| compound | space group | theory | volume of the conventional unit cell [Å³] | number of formula units Z |
|---|---|---|---|---|
| Na2Lu3(TeO3)4I3 | P2/c | r2SCAN meta-GGA | 852.0 | 2 |